InAlMoO6 (P42nm) by DFT-r2SCAN -> distance to the convex hull 84 meV/atom, crystal binding energy relative to isolated atoms 5.48 eV atom⁻¹, crystal density 5.67 g/cm³
Sc3Ni2Ru (P4/mmm) by DFT-r2SCAN -> average atomic basin volume of scandium from Bader analysis 10.5 Å³, average atomic basin volume of nickel from Bader analysis 20.2 Å³, average atomic basin volume of ruthenium from Bader analysis 23.0 Å³
Cu2ZnTiS4 (I-42m) by DFT-r2SCAN -> CBM effective mass 1.30 mₑ
LuWO4 (P2/c), (001) surface plane, terminated by a half layer of O, with a half layer of O and O beneath, from the bulk band edges by DFT-HSE06 -> valence band maximum below the vacuum level 5.14 eV
anti-NiAs-type niobium nitride, substitutional H impurity at the N site, 1 of 18 replaced by DFT-PBEsol -> energy of substitution 2.90 eV
La6GeS5 (C2/m) by r2SCAN+rVV10 -> 400–700 nm absorption cross section per volume of a sphere in water in the small-particle limit 22 μm²/μm³, 700–1350 nm absorption cross section per volume of a sphere in water in the small-particle limit 21 μm²/μm³
EuHg2 (P6/mmm) by DFT-r2SCAN -> nearest-neighbour spacing d(Hg–Hg) 2.88 Å, shortest Eu–Hg bond length 3.43 Å
jeppeite (K2Ti6O13) (C2/m) by BEEF-vdW -> formation energy per atom -2.95 eV atom⁻¹
MnNi2S6 (C2/m), 2D sheet, thickness 1 layer by r2SCAN+rVV10 -> energy of cleavage 0.32 J/m²
silicon monotelluride (C2) by r2SCAN+rVV10 -> silicon electric field gradient (Vzz) -3.68 ×10²¹ V/m², EFG asymmetry parameter η at the Si site 0.27, tellurium electric field gradient (Vzz) -57.7 ×10²¹ V/m², EFG asymmetry parameter η at the Te site 0.05
Au2InSb2 (P63/mmc) by DFT-r2SCAN -> theoretical band gap Eg 0.00 eV
Cu2CoF9 (C2/m) by r2SCAN+U -> crystal density 3.75 g/cm³
cubic SiGe(110)/cubic GaAs(110) heterostructure by r2SCAN+rVV10 with dielectric-dependent hybrid r2SCAN band edges (remark: not checked against measurements) -> ΔEv (film relative to the substrate) 0.29 eV, ΔEc (film relative to the substrate) -0.04 eV
Mg3As2 (Ia-3) by DFT-r2SCAN -> mean Bader effective charge QB of Mg 1.61 e, mean Bader effective charge QB of As -2.42 e
theta-tantalum nitride, (10-10) surface plane by RPBE (remark: on the Ta side of (10−10), nearest to Ta) -> activation barrier Ea for dissociating gaseous N2 on the surface, calculated with the RPBE functional 0.17 eV
Ag2PdO2 (Immm), (011) surface plane, Ag-terminated, with O beneath by DFT-r2SCAN -> surface energy γ 0.60 J/m²
ZrHf2S2Se4 (P3m1) by r2SCAN+D3(BJ) -> theoretical band gap Eg 0.68 eV
SrNiIrO6 (P312) by DFT-HSE06 -> theoretical lowest direct bandgap 1.90 eV
ordered W0.5Mo1.5N (P-4m2), neutral missing Mo atom (site 2 of 3), 24-atom host supercell by mBEEF -> density of electronic states g(E) within roughly 0.4 eV on either side of the Fermi level 0.520 states/eV per atom
K3IrH6 (Fm-3m) by DFT-r2SCAN -> K 3p electron count per atom (filled states) 6.0, band center ε_3p − E_VBM of occupied K states -13.25 eV, Ir 5d electron count per atom (filled states) 8.1, band center ε_5d − E_VBM of occupied Ir states -0.96 eV, H 1s electron count per atom (filled states) 1.3, band center ε_1s − E_VBM of occupied H states -2.28 eV
ordered Ti3W0.5Mo0.5C2 (R3m) by DFT-PBEsol -> volume 12.6 Å³/atom
Rh5Cu2 (Immm), ε_[001] = +2.4%, uniaxial by HSE12s -> volume 13.2 Å³/atom
perovskite BaZrS3 (Pnma) by r2SCAN+rVV10 -> average atomic basin volume of barium from Bader analysis 26.3 Å³, average atomic basin volume of zirconium from Bader analysis 12.3 Å³, average atomic basin volume of sulfur from Bader analysis 28.6 Å³
FrCeZnTe3 (Cmcm) by r2SCAN+rVV10 -> shortest Zn–Te bond length 2.64 Å, shortest Ce–Te bond length 3.15 Å, shortest Fr–Te bond length 3.88 Å